{"compound": "MnAu₄", "space_group": "I4/m, #87", "system": "(121) face, terminated by MnAu₄ over MnAu₄", "method": "r2SCAN meta-GGA", "local magnetic moment of the topmost Mn atoms [μB]": 4.40}